1. Nb$_2$FePtSn$_2$ in I$\bar{4}$2d: DFT-PBEsol incompressibility 174 GPa
2. Ta$_4$AlC$_3$ in P6$_3$/mmc: HSEsol incompressibility 263 GPa; vs lab value: bulk modulus 261 GPa (high-pressure X-ray diffraction)
3. Nb$_6$MoNi in I4/mmm: DFT (r2SCAN) incompressibility 192 GPa
4. Ba$_4$MnRe$_2$O$_{12}$ in R$\bar{3}$m: DFT (r2SCAN) incompressibility 105 GPa
5. Zr$_2$CuAg in P4mm: DFT (r2SCAN) incompressibility 118 GPa
6. NbCr$_2$C$_2$ in R$\bar{3}$m: DFT-PBEsol incompressibility 263 GPa
7. Y3Pd2Ga in P4/mmm: DFT (r2SCAN) incompressibility 86 GPa
8. Ag$_2$Au in Immm: DFT (r2SCAN) incompressibility 119 GPa
9. InGa$_{12}$Al$_6$ in R$\bar{3}$m: DFT (r2SCAN) incompressibility 62 GPa
10. TiMnFeGa in F$\bar{4}$3m: DFT (r2SCAN) incompressibility 112 GPa
11. Hf$_2$CBi in R$\bar{3}$m: DFT (r2SCAN) incompressibility 131 GPa
12. AgTeS$_2$O$_8$ in C2/m: r2SCAN+rVV10 incompressibility 36 GPa
13. Zr$_2$CuGe in P2$_1$/m: DFT (r2SCAN) incompressibility 134 GPa
14. LiTaO$_2$ in P6$_3$/mmc: DFT (r2SCAN) incompressibility 176 GPa
15. BaRuAs in P4/nmm: r2SCAN+rVV10 incompressibility 34 GPa
16. Cu$_2$Ga$_2$Te$_3$Se in C2: DFT (r2SCAN) incompressibility 58 GPa
17. KVOF$_3$ in C2/m: r2SCAN+U incompressibility 36 GPa
18. RhUS$_3$ in Pnma: DFT (r2SCAN) incompressibility 104 GPa
19. YBiO$_4$ in C2/c: DFT (r2SCAN) incompressibility 140 GPa
20. Fe$_9$Co$_2$Pd in P4/mmm: DFT-PBEsol incompressibility 204 GPa
21. W$_2$NbMo$_5$ in C2/m: DFT-PBEsol incompressibility 280 GPa
22. LuSi in Cmcm: DFT (r2SCAN) incompressibility 102 GPa
23. Ag$_4$Zn$_3$Al$_2$ in P$\bar{1}$: DFT (r2SCAN) incompressibility 105 GPa
24. Co3Ni in I4/mmm: DFT (r2SCAN) incompressibility 217 GPa
25. CaNi$_2$GeP in I4mm: DFT (r2SCAN) incompressibility 108 GPa
26. Be$_2$Ge$_2$SbAs$_3$ in C2: DFT (r2SCAN) incompressibility 71 GPa
27. Li$_2$MnRh$_2$O$_5$ in P3m1: r2SCAN+U incompressibility 129 GPa
28. CaAs$_2$P in P$\bar{1}$: r2SCAN+rVV10 incompressibility 52 GPa
29. MgMnSiO$_5$ in P$\bar{1}$: r2SCAN+U incompressibility 129 GPa
30. ScMg$_3$Zn$_8$ in P3m1: DFT (r2SCAN) incompressibility 80 GPa
31. CaAg6Sb2 in P4/mmm: hybrid DFT (HSE06) incompressibility 59 GPa
32. NH4CaCl3 in Pmc21: DFT (r2SCAN) incompressibility 28 GPa